| Crystal | Symmetry | Theory | Direct optical absorption onset E_onset at 1 μm⁻¹ [eV] | Calculated excess of the optical onset over the energy gap [eV] | Direct optical absorption onset E_onset at 10 μm⁻¹ [eV] | α_dir(589 nm) [per μm] | Maximum theoretical PV efficiency for a 0.5-micrometer-thick absorber (direct absorption only) [%] |
|---|---|---|---|---|---|---|---|
| LuGaTeO6 | P312 | r2SCAN shifted to the HSE06 gap | 5.28 | 0.23 | 5.91 | 0.00 | 0.0 |
| LaAgW2O8 | C2/m | r2SCAN shifted to the HSE06 gap | 4.65 | 0.18 | 5.24 | 0.00 | 0.0 |
| Ba2SrTi2O7 | I4/mmm | r2SCAN shifted to the HSE06 gap | 3.66 | 0.21 | 4.26 | 0.00 | 0.5 |
| Ni3O(OH)4 | P-3m1 | r2SCAN+U+rVV10 shifted to the HSE06 gap | 5.21 | 0.54 | 5.59 | 0.00 | 0.0 |
| Li4CuTeO6 | C2 | r2SCAN shifted to the HSE06 gap | 4.02 | 0.04 | 5.23 | 0.00 | 0.0 |
| Cd(SH)Br | P63mc | r2SCAN+rVV10 shifted to the HSE06 gap | 3.89 | 0.25 | 4.89 | 0.00 | 0.2 |
| C11H9N5O | P21 | r2SCAN+rVV10 shifted to the HSE06 gap | 4.29 | 0.33 | 4.43 | 0.00 | 0.0 |
| NbOF3 | Immm | r2SCAN+rVV10 shifted to the HSE06 gap | 3.96 | 0.13 | 4.04 | 0.00 | 0.0 |
| Ce2P3N7 | C2/c | r2SCAN shifted to the HSE06 gap | 3.20 | 0.08 | 3.34 | 0.00 | 2.7 |
| BaZnCrF7 | P21/c | r2SCAN+U shifted to the HSE06 gap | 5.91 | 0.12 | 8.39 | 0.00 | 0.0 |
| Eu(HF)(BF4)2F | P21/m | r2SCAN shifted to the HSE06 gap | 4.62 | 0.01 | 4.81 | 0.00 | 0.0 |
| C10H12O4 | P21 | r2SCAN+rVV10 shifted to the HSE06 gap | 6.94 | 0.03 | 7.55 | 0.00 | 0.0 |
| Sr2MnSn2O8 | C2/m | r2SCAN+U shifted to the HSE06 gap | 4.41 | 0.25 | 4.64 | 0.00 | 0.0 |
| RbNaCeO3 | P21/m | r2SCAN shifted to the HSE06 gap | 4.37 | 0.21 | 4.63 | 0.00 | 0.0 |
| Sr3GdCoO6 | R-3c | r2SCAN+U shifted to the HSE06 gap | 4.42 | 0.26 | 4.62 | 0.00 | 0.0 |
| HfGe(BO3)2 | R-3 | r2SCAN shifted to the HSE06 gap | 5.05 | 0.09 | 5.12 | 0.00 | 0.0 |